Computed values

According to r2SCAN+rVV10, LiLu2CuSe4 (space group Pm) has a total spin moment of 0.00 μB per formula unit.

According to r2SCAN, Th3Mn2Co2Si4 (space group I4mm) has a total spin moment of 2.70 μB per formula unit.

At the r2SCAN+rVV10 level, LuCl3 (space group Cmcm) shows a total spin moment of 0.00 μB per formula unit.

At the r2SCAN+rVV10 level, zinc-blende GeC shows a total spin moment of 0.00 μB per formula unit.

According to PBE0, CeWO4Cl (space group Pc) has a total spin moment of 1.00 μB per formula unit.

At the r2SCAN level, NbMo6 (space group R-3m) shows a total spin moment of 0.00 μB per formula unit.

According to r2SCAN0, Mg8Sc15RhO32 (space group R-3m) has a total spin moment of 0.00 μB per formula unit.

According to r2SCAN, Ca2NF (space group R-3m) has a total spin moment of 0.00 μB per formula unit.

According to r2SCAN, SrCuOSe (space group P63mc) has a total spin moment of 0.54 μB per formula unit.

At the r2SCAN+rVV10 level, Ge3Si (space group P-4m2) shows a total spin moment of 0.00 μB per formula unit.

At the r2SCAN+rVV10 level, RbBaMnS4 (space group P2_1/m) shows a total spin moment of 2.00 μB per formula unit.

According to HSE06+D3, In2AsP (space group I-42d) has a total spin moment of 0.00 μB per formula unit.

At the PBEsol level, Fe4SbAs (space group Imma) (remark: another spin order may be lower) shows a total spin moment of 8.15 μB per formula unit.

According to r2SCAN, MnMoP2 (space group P6_3/mmc) (remark: other calculations of this phase find no net moment) has a total spin moment of 2.43 μB per formula unit.

At the r2SCAN+U level, Na2FeScO4 (space group R-3m) (remark: the magnetic order is undecided) shows a total spin moment of 5.00 μB per formula unit.

According to AM05, BeCo3O4 (space group I-42m) (remark: not the ground state) has a total spin moment of 8.67 μB per formula unit.

At the rVV10 level, MnFe4Co2Pd (space group I4/mmm) (remark: another spin order may be lower) shows a total spin moment of 17.40 μB per formula unit.

At the r2SCAN+rVV10 level, C12H12CoN4O4 (space group C2/c) shows a total spin moment of 0.00 μB per formula unit.

At the LDA level, Ni3SiTe5 (space group P31m) shows a total spin moment of 0.00 μB per formula unit.

At the r2SCANh level, Ca11HfC24 (space group C2/m) shows a total spin moment of 0.00 μB per formula unit.

According to r2SCAN+U, NiRh2O6 (space group P-31m) has a total spin moment of 2.00 μB per formula unit.

At the PBE level, CrSn2 (space group C2/c) shows a total spin moment of 0.00 μB per formula unit.

According to r2SCAN+U, Rb4KNp3O12 (space group I4/mmm) has a total spin moment of 0.00 μB per formula unit.

At the r2SCAN level, BaAgHSe (space group P4/nmm) shows a total spin moment of 0.00 μB per formula unit.